Calculated properties

We ran r2SCAN meta-GGA on a neutral Zn vacancy in DyZn2 (space group Imma) (Zn-rich) and found that its formation energy of the unrelaxed defect is 1.85 eV.
When a neutral O vacancy in Ba2Cr3As2O2 (space group I4/mmm) (O-rich) is calculated with r2SCAN meta-GGA, the formation energy of the unrelaxed defect is 5.68 eV and the Δμ_tot is 1.3 Bohr magnetons.
We ran r2SCAN meta-GGA on a neutral S vacancy in Ta2S (space group Pbcm) (site 8e at 0.41 0.73 0.6, S-rich) and found that its formation energy of the unrelaxed defect is 3.48 eV and its Δμ_tot is 0.0 Bohr magnetons.
We ran r2SCAN meta-GGA on a neutral boron vacancy defect in Mg2CrRh5B2 (space group No. 127) (B-rich) and found that its formation energy of the unrelaxed defect is 1.87 eV and its Δμ_tot is 0.3 Bohr magnetons.
We ran r2SCAN meta-GGA on a neutral sulfur vacancy defect in AlMo4S8 (space group No. 216) (lattice site 16e, (x, y, z) = (0.63, 0.63, 0.63), at the S-rich chemical potential) and found that its formation energy of the unrelaxed defect is 4.16 eV and its Δμ_tot is 0.0 Bohr magnetons.
When a neutral platinum vacancy defect in PtS (space group No. 84) (lattice site 2e, (x, y, z) = (0, 0, 0.25), at the Pt-rich chemical potential) is calculated with r2SCAN meta-GGA, the formation energy of the unrelaxed defect is 2.40 eV and the Δμ_tot is 0.0 Bohr magnetons.
We ran r²SCAN+rVV10 on a neutral tellurium vacancy defect in Cu2HgSnTe3S (space group No. 8) (4b site (0.13, 0.25, 0.77), under Te-rich conditions) and found that its formation energy of the unrelaxed defect is 2.57 eV and its Δμ_tot is 0.0 Bohr magnetons.
We ran r²SCAN+rVV10 on a neutral indium vacancy defect in In2TeSe2 (space group No. 109) (In-rich) and found that its formation energy of the unrelaxed defect is 4.67 eV and its Δμ_tot is 1 Bohr magnetons.
When a neutral Ti vacancy in L12 TiAl3 (space group Pm-3m) (Ti-rich) is calculated with r2SCAN meta-GGA, the formation energy of the unrelaxed defect is 1.25 eV and the Δμ_tot is 0.0 Bohr magnetons.
We ran r2SCAN meta-GGA on a neutral chromium vacancy defect in Y2Cr2C3 (space group No. 12) (Cr-rich) and found that its formation energy of the unrelaxed defect is 3.70 eV and its Δμ_tot is 3.7 Bohr magnetons.
When a neutral oxygen vacancy defect in Ca4PtO6 (space group No. 167) (O-rich) is calculated with r2SCAN meta-GGA, the formation energy of the unrelaxed defect is 4.55 eV and the Δμ_tot is 0.0 Bohr magnetons.
We ran r2SCAN meta-GGA on a neutral phosphorus vacancy defect in Sr5(PO4)3F (space group No. 176) (P-rich) and found that its formation energy of the unrelaxed defect is 17.06 eV and its Δμ_tot is 1 Bohr magnetons.
We ran r²SCAN+rVV10 on a neutral Sb vacancy in zinc-blende GaSb (space group F-43m) (Sb-rich) (remark: ends as Ga on Sb's site beside a vacancy of Ga) and found that its formation energy of the unrelaxed defect is 3.73 eV.
We ran r²SCAN+rVV10 on a neutral Mg vacancy in MgZnSe2 (space group Cm) (site 2a at 0.25 0 0.74, Mg-rich) and found that its formation energy of the unrelaxed defect is 5.52 eV and its Δμ_tot is 2 Bohr magnetons.
When a neutral selenium vacancy defect in CdZnSe2 (space group No. 122) (Se-rich) is calculated with r²SCAN+rVV10, the formation energy of the unrelaxed defect is 4.25 eV and the Δμ_tot is 0.0 Bohr magnetons.
When a neutral strontium vacancy defect in Sr3Sc2O6 (space group No. 139) (lattice site 4e, (x, y, z) = (0, 0, 0.18), at the Sr-rich chemical potential) is calculated with r2SCAN meta-GGA, the formation energy of the unrelaxed defect is 9.54 eV.
We ran r2SCAN meta-GGA on a neutral Ge vacancy in Ta5Ge3 (space group I4/mcm) (site 4a at 0 0 0.25, Ge-rich) and found that its formation energy of the unrelaxed defect is 2.52 eV and its Δμ_tot is 0.0 Bohr magnetons.
When a neutral magnesium vacancy defect in SrMgPd (space group No. 62) (Mg-rich) is calculated with r2SCAN meta-GGA, the formation energy of the unrelaxed defect is 1.50 eV and the Δμ_tot is 0.0 Bohr magnetons.
We ran r2SCAN meta-GGA on a neutral niobium vacancy defect in μ-Nb6Co7 (space group No. 166) (Wyckoff position 6c at (0, 0, 0.45), Nb-rich limit) and found that its formation energy of the unrelaxed defect is 3.03 eV and its Δμ_tot is 0.0 Bohr magnetons.
We ran r2SCAN meta-GGA on a neutral boron vacancy defect in Fe5B2P (space group No. 140) (B-rich) and found that its formation energy of the unrelaxed defect is 1.20 eV and its Δμ_tot is 1.1 Bohr magnetons.
We ran r2SCAN meta-GGA on a neutral tellurium vacancy defect in Gd2Zn(SO4)2(TeO3)2 (space group No. 2) (Te-rich) and found that its formation energy of the unrelaxed defect is 10.06 eV and its Δμ_tot is 0.0 Bohr magnetons.